{"formula": "Pt4LaBa", "sg": "No. 216", "xc": "MACE-MPA-0 (machine-learned potential)", "minimum optical phonon frequency ω_min at the Γ point (imaginary modes negative) [cm-1]": 77.37}
{"formula": "RhInNa2Cl6", "sg": "No. 146", "xc": "HSE", "minimum optical phonon frequency ω_min at the Γ point (imaginary modes negative) [cm-1]": 70.63}
{"formula": "Sn2Mg2P3As", "sg": "No. 5", "case": "under biaxial strain of +2.25% in the (001) plane", "xc": "HISS", "minimum optical phonon frequency ω_min at the Γ point (imaginary modes negative) [cm-1]": 91.19}
{"formula": "AlLa3O", "sg": "No. 221", "case": "under +1.12% shear between [110] and [001]", "xc": "HSE", "minimum optical phonon frequency ω_min at the Γ point (imaginary modes negative) [cm-1]": 97.14}